Task: estimate the r2SCAN+U result for TlPuBr5 (space group C2/c).
Answer: E_above_hull 70 meV per atom and crystal density 5.19 g/cm3

Task: estimate the DFT-r2SCAN result for scandium hafnium germanide (ScHfGe) (space group P4/nmm).
Answer: calculated band gap in the presence of spin-orbit coupling 0.00 eV

Task: estimate the DFT-r2SCAN result for RuAsP (space group P2/m) (at 600 K).
Answer: phonon thermal conductivity along the a axis 13 W m-1 K-1, κL along b 14 W m-1 K-1 and lattice part of the thermal conductivity along c 13 W m-1 K-1

Task: estimate the DFT-r2SCAN result for Ni migration by the interstitial mechanism in SrTiO3 (tetragonal, charge +2) (remark: At the highest saddle the closed shell isn't the lowest electronic state; If the spin changes on the way, to 2 unpaired electrons, the barrier in r2SCAN could be as low as 1.77 eV; If the spin changes on the way, to 2 unpaired electrons, the barrier in HSE06 could be as low as 1.78 eV; this method missed its lab check).
Answer: energy barrier for migration in three dimensions 2.73 eV

Task: estimate the r2SCAN with HSE06 band edges result for a crystalline Cu3Ir electrode on HfSiO4, with 2 O/nm² at the interface (remark: a learned potential made the glass; doubtful).
Answer: barrier height ΦBp 3.231 eV

Q: What does DFT (LDA) give for Ra3SrO4 (space group Cmmm)?
A: The formation enthalpy is -2.7 eV/atom.

Q: What does r2SCAN+rVV10 give for potassium sodium cerium selenide (KNaCe2Se4) (space group P2/m)?
A: The electron density-of-states effective mass is 20 m_0, the conduction band effective density of states Nc at 300 K is 2.3e+21 cm^-3, the energy separation to the next conduction band of the same spin is 0.00 eV, the density of states effective mass of holes is 25 m_0, the effective density of states in the valence band at 300 K is 3.2e+21 cm^-3 and the spacing between the uppermost valence band and the next one of like spin is 0.21 eV.

Task: estimate the DFT-r2SCAN result for calcium yttrium selenide (CaY2Se4) (space group P2/m).
Answer: bulk modulus K 45 GPa